DFT results

amorphous Ni66Hf28Si6; r²SCAN (remark: a learned potential made the glass); material density 11.186 g/cm3; energy of formation from the elements -0.413 eV per atom
CoZr6Br15 (Im-3m, no. 229); r2SCAN+rVV10; stiffness matrix element C11 67.8 GPa; stiffness matrix element C12 16.0 GPa; stiffness matrix element C44 20.4 GPa
SrHgPb (P63mc, no. 186), (0001)-oriented surface, top layer Hg, then Pb; r²SCAN; vacuum work function 4.14 eV
Ca3Ag5 (P-62m); r²SCAN; plasma frequency ωp 5.07 eV; RMS Fermi velocity 8.08 ×10⁵ m/s; bulk resistivity × electron mean free path 16.2 ×10⁻¹⁶ Ω m²; minimum plasma frequency 4.86 eV; highest plasma frequency ωp in any direction 5.17 eV; product of resistivity and electron mean free path along the most favourable axis 15.2 ×10⁻¹⁶ Ω m²
AuZn2 (Pnma); r²SCAN; ε1 at 633 nm -14; imaginary permittivity ε″ at 633 nm 15
CeYCl5 (P21/m, no. 11); r2SCAN+U; Vzz(Y) -0.40 ×10²¹ V/m²; quadrupole asymmetry parameter for yttrium 0.67
Sr2Zn3GaSn4 (P-4m2); r²SCAN; strontium 4d density of states at the Fermi energy per eV per strontium atom 0.15; zinc 3d density of states at the Fermi energy per eV per zinc atom 0.007; gallium 4s density of states at the Fermi energy per eV per gallium atom 0.14; gallium 4p density of states at the Fermi energy per eV per gallium atom 0.17; tin 5s density of states at the Fermi energy per eV per tin atom 0.048; tin 5p density of states at the Fermi energy per eV per tin atom 0.29
CuMnCrO4 (Imma, no. 74), (011)-oriented surface, top layer Mn, then Cu, from the bulk band edges; HSE; VBM depth below vacuum 2.57 eV